Ba3NiO4 (space group R-3) / r²SCAN+U / cell volume V (hexagonal axes, Z = 6): 889.4 Å³ / volume per atom: 18.53 Å³
CsRbCa2I6 (space group P4/mmm, No. 123) / PET-OMat-S+D3(BJ) (machine-learned potential) / volume of the unit cell: 453.6 Å³ / number of formula units Z: 1
Sr2Mg12Ga7 (space group P-3, No. 147) / r2SCAN / unit cell volume (21 atoms): 473.1 Å³
Na2AlBC2 (space group P-6m2, No. 187) / LAK / unit cell volume: 74.48 Å³ / number of atoms in the cell: 6